Crystal  Symmetry  Theory  Result
Ca2Mg2Pd15  R-3m  r2SCAN  energy above the convex hull 69 meV/atom; cohesive energy E_c 4.02 eV/atom; DOS(E_F) 0.94 per eV per atom; bare linear specific-heat coefficient γ_b 42.0 mJ/(mol K²); theoretical density 8.81 g/cc
BaYCoMnO5  Cm  r²SCAN+U  constant-volume heat capacity at 50 K 35.1 J/(mol K); constant-volume heat capacity at 100 K 90.0 J/(mol K); constant-volume heat capacity at 200 K 160.2 J/(mol K); constant-volume heat capacity at 298 K 189.9 J/(mol K); constant-volume heat capacity at 600 K 215.1 J/(mol K); constant-volume heat capacity at 1000 K 220.5 J/(mol K)